Computed values

Crystal & Space group & Theory & Result \\
\hline
Zr2Pd2GaBi & I-42d & r2SCAN shifted to the HSE06 gap & long-wavelength refractive index 4.47; high-frequency relative permittivity 20.0; index of refraction at 589 nm 5.33; double refraction at long wavelengths 0.023; birefringence value (Δn) at λ = 589 nm 0.574; lowest photon energy with direct absorption coefficient α_dir ≥ 1 μm⁻¹ 1.00 eV \\
MgNi2O4 & Cm & r2SCAN+U shifted to the HSE06 gap & long-wavelength refractive index 2.54; high-frequency relative permittivity 6.44; index of refraction at 589 nm 3.01; double refraction at long wavelengths 0.152; birefringence value (Δn) at λ = 589 nm 0.247; lowest photon energy with direct absorption coefficient α_dir ≥ 1 μm⁻¹ 1.82 eV \\
monoclinic Li2FeSiO4 & P2_1/c & r2SCAN+U shifted to the HSE06 gap & long-wavelength refractive index 1.70; high-frequency relative permittivity 2.88; index of refraction at 589 nm 1.72; double refraction at long wavelengths 0.010; birefringence value (Δn) at λ = 589 nm 0.011; Abbe number 44 \\
C14H14ClN3O2 & P21 & r2SCAN+rVV10 shifted to the HSE06 gap & long-wavelength refractive index 1.80; high-frequency relative permittivity 3.24; index of refraction at 589 nm 1.87; double refraction at long wavelengths 0.369; birefringence value (Δn) at λ = 589 nm 0.441; Abbe number 15 \\